Simulation summary

1. BPSe4 in #82: PBE unit cell volume 287.3 Å³, number of formula units Z 2
2. Al3InN2As2 in #8: SCAN+rVV10 unit cell volume (16 atoms) 274.8 Å³, volume per atom 17.17 Å³
3. Co2YB2 in #139: PET-OMat-S (machine-learned potential) unit cell volume (10 atoms) 118.6 Å³
4. Na2MgC2O6 in #148: r2SCAN+D3 unit cell volume (hexagonal axes) 336.6 Å³, number of formula units Z 3
5. zinc-blende CdSe in #216: RPBE unit cell volume (Z = 4) 248.7 Å³
6. AuCdCsS2 in #67: LDA unit cell volume (20 atoms) 517.0 Å³
7. AlZrCo2 in #225: r2SCAN unit cell volume (Z = 4) 224.8 Å³
8. Ga3P2As in #156: revPBE+D3(BJ) unit cell volume 127.2 Å³, number of formula units Z 1
9. Ga3PdEr2 in #8: r2SCAN unit cell volume (12 atoms) 232.0 Å³
10. C10H12ClNO3 in #4: r2SCAN+rVV10 unit cell volume (Z = 2) 489.2 Å³, volume per atom 9.060 Å³
11. Ta2Ru3 in C2/m: PBEsol unit cell volume 151.0 Å³, number of atoms in the cell 10
12. Co2ZrGe in #71: r2SCAN+rVV10 unit cell volume (Z = 2) 109.0 Å³, volume per atom 13.62 Å³
13. Mo2TiZrC4 in #12: LDA unit cell volume (16 atoms) 167.3 Å³
14. GaZr2SeS3 in #12: PBEsol unit cell volume (28 atoms) 645.1 Å³
15. Zn4STe3 in #12: PET-OMat-S (machine-learned potential) unit cell volume (16 atoms) 362.8 Å³
16. CuAuZrHf in #35: HSE06 unit cell volume (8 atoms) 148.1 Å³
17. Cu2BiSr4TlO10 in #139: r2SCAN unit cell volume 496.4 Å³, number of atoms in the cell 36, volume per atom 13.79 Å³
18. WAs in I41md: rev-vdW-DF2 unit cell volume 132.2 Å³, number of atoms in the cell 8, volume per atom 16.52 Å³
19. Co5Cr in #123: PBEsol unit cell volume (6 atoms) 62.22 Å³, volume per atom 10.37 Å³
20. Fe4Mn2SiGe in #123: r2SCAN (remark: doubtful: it relaxed to a cell whose proportions differ from the given one's by over 8%) unit cell volume 93.42 Å³, number of formula units Z 1, volume per atom 11.68 Å³
21. Pb3Co2Y3 in #12: PBEsol unit cell volume (16 atoms) 363.1 Å³
22. GaAlSb2 in R3m: r2SCAN unit cell volume (hexagonal axes) 349.3 Å³, number of formula units Z 3
23. K5VI8 in Cmmm: r2SCAN+U+rVV10 unit cell volume (28 atoms) 1294 Å³
24. VTlO3 in #8: r2SCAN+rVV10 unit cell volume (Z = 2) 143.7 Å³